At the MACE-MPA-0 (machine-learned potential) level, cubic inverse perovskite Ca3GeO (pressurized to 2 GPa) shows a lowest Γ-point phonon frequency excluding acoustic modes (imaginary reported as negative) of 106.1 1/cm.

According to DFT (PBEsol), scheelite-type LuVO4 (I41/a) (-0.5% biaxial strain in the (110) plane) has a lowest Γ-point phonon frequency excluding acoustic modes (imaginary reported as negative) of 111.5 1/cm, a mean high-frequency relative permittivity of 5.362 and a directionally averaged long-wavelength refractive index of 2.316.

At the DFT (PBEsol) level, ScNbO4 (C2/c) shows a lowest Γ-point phonon frequency excluding acoustic modes (imaginary reported as negative) of 110.3 1/cm, a mean high-frequency relative permittivity of 5.691 and a directionally averaged long-wavelength refractive index of 2.386.

According to PET-OMat-S (machine-learned potential), Rh3CuZn4 intermetallic (No. 63) has a lowest Γ-point phonon frequency excluding acoustic modes (imaginary reported as negative) of 62.67 1/cm.

According to r2SCAN meta-GGA, Fr2CaZnI6 (P-3m1) has a lowest Γ-point phonon frequency excluding acoustic modes (imaginary reported as negative) of 21.27 1/cm, a mean high-frequency relative permittivity of 3.592, a directionally averaged long-wavelength refractive index of 1.895 and an optical birefringence (extraordinary minus ordinary) of 0.023.

At the MACE-MPA-0 (machine-learned potential) level, WMoCuAl9 intermetallic (No. 149) shows a lowest Γ-point phonon frequency excluding acoustic modes (imaginary reported as negative) of 100.0 1/cm.

At the PET-OMat-S (machine-learned potential) level, C1 Ge1 Si1 (No. 156) (pressurized to 9 GPa) shows a lowest Γ-point phonon frequency excluding acoustic modes (imaginary reported as negative) of 113.3 1/cm.

At the MACE-MPA-0 (machine-learned potential) level, cadmium manganese selenide (CdMnSe2) (No. 25) (remark: not the ground state) shows a lowest Γ-point phonon frequency excluding acoustic modes (imaginary reported as negative) of 27.83 1/cm.

According to PET-OMAD-S (machine-learned potential), CaInBr3 (R3m) has a lowest Γ-point phonon frequency excluding acoustic modes (imaginary reported as negative) of 14.89 1/cm.

According to PET-OMat-S (machine-learned potential), ZrNbMn2 (P4/mmm) has a lowest Γ-point phonon frequency excluding acoustic modes (imaginary reported as negative) of 105.0 1/cm.

According to DFT-LDA, rhombohedral Sb has a lowest Γ-point phonon frequency excluding acoustic modes (imaginary reported as negative) of 102.8 1/cm.

At the HSE06 hybrid DFT level, zirconium nickel oxide (Zr3NiO) (No. 63) shows a lowest Γ-point phonon frequency excluding acoustic modes (imaginary reported as negative) of 86.22 1/cm.

According to DFT (PBEsol), Zr2NiP (Amm2) has a lowest Γ-point phonon frequency excluding acoustic modes (imaginary reported as negative) of 160.7 1/cm, a λ of 0.439 and a mean free path of electrons at room temperature of 2.897 nm.

At the HSE06 hybrid DFT level, IrCo2Cu2Al intermetallic (No. 44) (remark: doubtful) shows a lowest Γ-point phonon frequency excluding acoustic modes (imaginary reported as negative) of -652.9 1/cm.

At the MEAM (force field) level, CuPt4 intermetallic (No. 87) ((001) in-plane biaxial strain of -1.6%) shows a lowest Γ-point phonon frequency excluding acoustic modes (imaginary reported as negative) of 103.3 1/cm.

According to DFT (PBEsol), Sc2Te (I4/mmm) (+1.5% biaxial strain in the (001) plane) has a lowest Γ-point phonon frequency excluding acoustic modes (imaginary reported as negative) of 85.28 1/cm.

According to DFT (PBEsol), NbAuLi intermetallic (No. 67) (pressurized to 3 GPa) has a lowest Γ-point phonon frequency excluding acoustic modes (imaginary reported as negative) of 45.98 1/cm.

According to PET-OMat-S (machine-learned potential), hafnium scandium silicide (HfScSi) (No. 46) has a lowest Γ-point phonon frequency excluding acoustic modes (imaginary reported as negative) of 90.85 1/cm.

According to DFT (PBEsol), ordered Cd0.25Zn0.75S (No. 160) (pressurized to 0.5 GPa) has a lowest Γ-point phonon frequency excluding acoustic modes (imaginary reported as negative) of 40.86 1/cm.

According to MACE-MPA-0 (machine-learned potential), BaPdSnSi2 (I4mm) has a lowest Γ-point phonon frequency excluding acoustic modes (imaginary reported as negative) of 80.75 1/cm.

According to MACE-MPA-0 (machine-learned potential), C6 Mo1 Si4 Ti1 (No. 25) has a lowest Γ-point phonon frequency excluding acoustic modes (imaginary reported as negative) of 58.27 1/cm.

At the BEEF-vdW level, barium zirconium iron oxide (Ba2ZrFeO6) (No. 225) shows a lowest Γ-point phonon frequency excluding acoustic modes (imaginary reported as negative) of 118.6 1/cm.

At the DFT (PBEsol) level, barium platinum oxide (Ba3PtO4) (No. 139) shows a lowest Γ-point phonon frequency excluding acoustic modes (imaginary reported as negative) of 15.01 1/cm, a mean high-frequency relative permittivity of 5.658 and a directionally averaged long-wavelength refractive index of 2.379.

At the HSE06 hybrid DFT level, strontium lead sulfide (SrPbS2) (No. 166) shows a lowest Γ-point phonon frequency excluding acoustic modes (imaginary reported as negative) of 52.15 1/cm.

According to DFT (PBEsol), magnesium mercury zinc telluride (MgHg2Zn2Te5) (No. 44) has a lowest Γ-point phonon frequency excluding acoustic modes (imaginary reported as negative) of 17.73 1/cm.

According to PET-OMAD-S+D3(BJ) (machine-learned potential), Br2 Hf1 Se2 (No. 12) has a lowest Γ-point phonon frequency excluding acoustic modes (imaginary reported as negative) of 63.15 1/cm.

At the DFT (PBEsol) level, Nb11Os intermetallic (No. 71) shows a lowest Γ-point phonon frequency excluding acoustic modes (imaginary reported as negative) of 115.0 1/cm.

At the r2SCAN meta-GGA level, AgLiHgSiTe4 (I-4) shows a lowest Γ-point phonon frequency excluding acoustic modes (imaginary reported as negative) of 26.21 1/cm.

At the DFT (PBEsol) level, NiIn2 intermetallic (No. 225) shows a lowest Γ-point phonon frequency excluding acoustic modes (imaginary reported as negative) of 140.0 1/cm, a λ of 0.251 and a mean free path of electrons at room temperature of 18.60 nm.

At the DFT (PBEsol) level, LaSn2 (I41/amd) shows a lowest Γ-point phonon frequency excluding acoustic modes (imaginary reported as negative) of 15.85 1/cm.

According to PET-OMAD-S (machine-learned potential), Ba2Zr2AsP (Imma) has a lowest Γ-point phonon frequency excluding acoustic modes (imaginary reported as negative) of 55.94 1/cm.

At the DFT (PBEsol) level, lutetium ruthenium rhodium boride (LuRu2RhB2) (No. 65) shows a lowest Γ-point phonon frequency excluding acoustic modes (imaginary reported as negative) of 50.80 1/cm.